DFT results

CaPbSeO6 (P312, #149) was studied in HSE, where its lowest optical-branch frequency at the BZ center (negative for an imaginary mode) equals 85.86 1/cm.
Within r2SCAN+rVV10, Pm-3m VRh3(110) on I4/mmm MoSi2(101), fit 3 is found to have an interface separation energy of 4.79 J m-2, a shortest interfacial contact distance of 2.28 Å and a V_CPD of -0.750 eV.
Within r²SCAN, LaMg11Ni (C2/m, #12) is found to have an unscreened intraband plasma energy of 3.75 eV, a minimum unscreened plasma energy over polarizations of 3.30 eV, a ħω of the lowest plasmon of 11.25 eV, a quasi-static Q_LSPR (−ε1/ε2) at 633 nm of 0.93, a solar absorptance αs (opaque) of 27 % and a daylight transmission at 10 nm thickness of 23 %.
Within r2SCAN+rVV10, Y4Sb2S3 (P-3m1, #164) (remark: doubtful: it includes the strain energy of another functional's geometry) is found to have a formation energy per atom of -1.85 eV atom⁻¹.